Computed values

Task: estimate the revTPSS result for MnFePt6 intermetallic (P4/mmm, No. 123).
Answer: net moment 8.92 μB/formula unit

Task: estimate the DFT-r2SCAN result for LiPO3 (lithium metaphosphate) (R3c, No. 161).
Answer: total spin moment per formula unit 0.00 μB

Q: What does DFT-r2SCAN give for CoAl4As4Se (R3m) (remark: another spin order may be lower)?
A: The total spin moment per formula unit is 3.0 μB.

Q: What does r²SCAN0 give for Ba31ScO31N (P4mm)?
A: The net moment per formula unit is 0.00 μB.

Q: What does PBEsol+SOC give for AlMo2Mn intermetallic (F-43m, No. 216) (remark: not the ground state)?
A: The magnetic moment is 1.90 μB per formula unit.

Task: estimate the r²SCAN+rVV10 result for Y2O2(CN2) (yttrium dioxymonocyanamide) (P-3m1, No. 164).
Answer: net magnetic moment 0.00 μB per formula unit

Task: estimate the DFT-PBEsol result for the calcium gadolinium selenide CaGd3Se4 (Cmmm, No. 65) (remark: not the ground state).
Answer: total magnetic moment 20.51 μB/formula unit

Q: What does DFT-r2SCAN give for FePd (I41/amd)?
A: The net magnetic moment per f.u. is 3.52 Bohr magnetons.

Task: estimate the r²SCAN+rVV10 result for F8OSb2 (C2/c, No. 15).
Answer: magnetic moment 0.00 μB per formula unit

Task: estimate the revPBE result for the titanium cobalt germanide TiCoGe (P-62m, No. 189).
Answer: net magnetic moment per f.u. 0.28 Bohr magnetons

Task: estimate the DFT (LDA) result for GeMnS4 (C2/m, No. 12) (remark: other calculations of this phase find no net moment).
Answer: magnetic moment 2.82 μB per formula unit

Task: estimate the DFT-r2SCAN result for ScZr3C2NHF (R3m, No. 160).
Answer: total magnetic moment 0.00 μB/formula unit